DFT results

Formula  Symmetry  Theory  Result
rhombohedral potassium fluoride KF<sub>3</sub>  R-3m  r2SCAN meta-GGA  unit cell volume (hexagonal axes, Z = 3) 172.6 Å³
monoclinic cadmium tin oxide CdSnO<sub>2</sub>  P2<sub>1</sub>/m  vdW-DF-cx  volume of the unit cell 136.5 Å³; number of formula units Z 2; volume per atom 17.06 Å³
monoclinic ZnCu<sub>2</sub>GeTe<sub>4</sub>  C2  MACE-MPA-0 (machine-learned potential)  unit cell volume 453.7 Å³; number of atoms in the cell 16
tetragonal Ge<sub>4</sub>AsP<sub>3</sub>  I4mm  SevenNet-0 (machine-learned potential)  unit cell volume 313.1 Å³; number of formula units Z 2; volume per atom 19.57 Å³
monoclinic Lu<sub>2</sub>TeO<sub>6</sub>  P2<sub>1</sub>/c  r²SCAN+rVV10  unit cell volume 236.3 Å³; number of atoms in the cell 18; volume per atom 13.13 Å³
Tl2MgGeS4  I-42m  DFT-LDA  cell volume 362.7 Å³; number of formula units Z 2; volume per atom 22.67 Å³
Zr2TiIr2In3  Amm2  r2SCAN meta-GGA  unit-cell volume (Z = 2) 309.6 Å³; volume per atom 19.35 Å³
cubic potassium iridium germanide K<sub>3</sub>Ir<sub>4</sub>Ge<sub>4</sub>  I-43m  r²SCAN+rVV10  conventional cell volume 453.0 Å³; number of formula units Z 2
monoclinic titanium molybdenum zirconium nitride Ti<sub>2</sub>MoZr<sub>6</sub>N<sub>3</sub>  C2/m  PET-OMat-S (machine-learned potential)  unit cell volume 404.6 Å³; number of formula units Z 2; volume per atom 16.86 Å³
hexagonal AlSc<sub>4</sub>C<sub>2</sub>Sb  P-6m2  r2SCAN meta-GGA  unit-cell volume (8 atoms) 142.7 Å³
SrCa3Ag6Ga2  R3m  DFT (PBEsol)  unit cell volume (hexagonal axes, 36 atoms) 763.6 Å³
HfZrTi2O8  Imm2  DFT (PBEsol)  unit cell volume 275.3 Å³; number of atoms in the cell 24
rhombohedral scandium nitride Sc<sub>8</sub>N<sub>5</sub>  R-3m  r2SCAN meta-GGA  cell volume V (hexagonal axes, 39 atoms) 567.5 Å³
rock-salt CdO  -  PBEsol+D3(BJ)  unit cell volume (Z = 4) 101.8 Å³
orthorhombic copper zinc oxide Cu<sub>2</sub>Zn<sub>3</sub>O<sub>4</sub>  Pca2<sub>1</sub>  r2SCAN meta-GGA  cell volume V 858.2 Å³; number of atoms in the cell 72
tetragonal AlCuSi<sub>2</sub>P<sub>4</sub>  I-4  r2SCAN meta-GGA  volume of the unit cell (Z = 2) 294.9 Å³
rhombohedral ordered Ga<sub>0.2</sub>Al<sub>0.8</sub>P<sub>0.2</sub>As<sub>0.8</sub>  R3m  GFN1-xTB (tight binding)  conventional cell volume (hexagonal axes) 659.9 Å³; number of atoms in the cell 30
orthorhombic In<sub>6</sub>P<sub>4</sub>SbAs  C222  GFN1-xTB (tight binding)  unit cell volume (24 atoms) 670.0 Å³
hexagonal Mg<sub>3</sub>PN<sub>3</sub>  P6<sub>3</sub>/mmc  PBEsol+D3(BJ)  conventional cell volume 177.2 Å³; number of formula units Z 2
Ti3AuN (titanium gold nitride)  Pm-3m  revTPSS  cell volume V (Z = 1) 69.15 Å³
monoclinic ordered Hf<sub>0.5</sub>Ti<sub>0.5</sub>Se<sub>2</sub>  P2/m  r²SCAN+rVV10  volume of the unit cell 142.0 Å³; number of atoms in the cell 6
La2SnN2S2  P-6m2  DFT (PBE)  conventional cell volume (Z = 1) 146.2 Å³; volume per atom 20.89 Å³
rhombohedral silver vanadium oxide Ag<sub>7</sub>VO<sub>6</sub>  R3  PBE+U  cell volume V (hexagonal axes) 661.1 Å³; number of atoms in the cell 42
monoclinic gallium aluminum indium phosphide GaAlInP<sub>3</sub>  Cm  GFN1-xTB (tight binding)  cell volume V (Z = 8) 1109 Å³